Calculations on CuAu-type NiPt with hybrid DFT (HSE06) yield a net magnetic moment of 1.54 μB/formula unit. With DFT (r2SCAN), we obtain for Ba₂Pd₃P₃ (Immm, #71) a net magnetic moment of 0.00 μB/formula unit. With r2SCAN+D4, we obtain for TaBSe (R3̄m, #166) a net magnetic moment of 0.00 μB/formula unit. Calculations on Mg₆Pt₅H₇ (C2/m, #12) with DFT (r2SCAN) yield a net magnetic moment of 0.00 μB/formula unit. With DFT-LDA, we obtain for GdIr₂Ga₂ (I4/mmm, #139) (remark: another spin order may be lower) a net magnetic moment of 7.07 μB/formula unit. Calculations on MnAlF5 (Immm) with r2SCAN+rVV10 (remark: other calculations of this phase find no net moment) yield a net magnetic moment of 5.00 μB/formula unit. With DFT (r2SCAN), we obtain for Fe₃CrO₆ (Cm, #8) a net magnetic moment of 2.0 μB/formula unit. Calculations on MnCo₂Al₂Ga₂ (F222, #22) with DFT (r2SCAN) (remark: doubtful; another spin order may be lower) yield a net magnetic moment of 2.43 μB/formula unit. With r2SCAN+rVV10, we obtain for RbCu₂TaTe₄ (Ama2, #40) a net magnetic moment of 0.00 μB/formula unit. Calculations on RaSn₂P₂ (I4₁/amd, #141) with DFT (r2SCAN) yield a net magnetic moment of 0.00 μB/formula unit. With DFT (r2SCAN), we obtain for Ca₄U₂O₉ (P3c1, #158) a net magnetic moment of 0.00 μB/formula unit. Calculations on aluminum selenide (Cc, #9) with DFT (r2SCAN) yield a net magnetic moment of 0.00 μB/formula unit. With DFT (r2SCAN), we obtain for Ni₉RuCu₂ (P3̄m1, #164) a net magnetic moment of 7.21 μB/formula unit. Calculations on Pb₂TiVO₆ (I4mm, #107) with DFT (r2SCAN) yield a net magnetic moment of 0.00 μB/formula unit. With DFT (r2SCAN), we obtain for LiHf₃Re₂ (P4/mmm, #123) a net magnetic moment of 0.00 μB/formula unit. With DFT (PBEsol), we obtain for NaCu₂P (C2/m, #12) a net magnetic moment of 0.00 μB/formula unit. With r2SCAN+U, we obtain for Fe₆OF₁₁ (Cm, #8) a net magnetic moment of 1.00 μB/formula unit. With DFT (r2SCAN), we obtain for ScRhH₃ (Pm3̄m, #221) a net magnetic moment of 0.00 μB/formula unit. With DFT (r2SCAN), we obtain for PdInSb (P42/mmc) a net magnetic moment of 0.00 μB/formula unit. With hybrid DFT (HSE06), we obtain for Ca5Tc6O24 (C2) (remark: the magnetic order is undecided) a net magnetic moment of 2.00 μB/formula unit. Calculations on SrCa₃Mn₂O₈ (P4mm, #99) with r2SCAN+U yield a net magnetic moment of 0.00 μB/formula unit. With optB86b-vdW, we obtain for GeBrCl (Pmm2, #25) a net magnetic moment of 0.00 μB/formula unit. With DFT (PBE), we obtain for Fe2Ni3 (I4/mmm) a net magnetic moment of 7.47 μB/formula unit. With DFT (r2SCAN), we obtain for K₂Si₂B₆O (R3̄m, #166) a net magnetic moment of 0.00 μB/formula unit.